Calculated properties

Nb2Si3C3Sn2 [R3m, #160] by DFT (LDA) -> volume of the unit cell (hexagonal axes) 450.0 Å³, number of formula units Z 3
zinc-blende MgSe [F-43m] by rSCAN -> unit cell volume (Z = 4) 209.1 Å³
Mn2PtN [P63/mmc, #194] by DFT (r2SCAN) -> volume of the unit cell 96.48 Å³, number of formula units Z 2
GeTi3O8 [P-4m2] by GFN1-xTB (tight binding) (remark: doubtful: it relaxed to a cell whose proportions differ from the given one's by over 8%) -> volume of the conventional unit cell 122.1 Å³, number of atoms in the cell 12
CrP2N5 [P-1] by HSE06+D3 -> unit cell volume 613.4 Å³, number of atoms in the cell 48
YCu2GeSi [I4mm, #107] by rMS-RPBEl -> volume of the conventional unit cell (Z = 2) 161.8 Å³
C30H18 [P21/c, #14] by PET-OMAD-S+D3(BJ) (machine-learned potential) -> unit cell volume (96 atoms) 841.3 Å³
C40 niobium disilicide by DFT (r2SCAN) -> unit cell volume 131.0 Å³, number of atoms in the cell 9
VRuCuZn [F-43m, #216] by MACE-MPA-0 (machine-learned potential) -> unit cell volume (Z = 4) 212.4 Å³
L10 iron palladium by DFT-PBE -> conventional cell volume 27.84 Å³, number of formula units Z 1, volume per atom 13.92 Å³
CoFeV6N8 [P3m1, #156] by DFT (r2SCAN) -> cell volume (Z = 1) 134.7 Å³
CoRh3Pt12 [P4/mmm, #123] by DFT (r2SCAN) -> unit cell volume (Z = 1) 237.4 Å³, volume per atom 14.84 Å³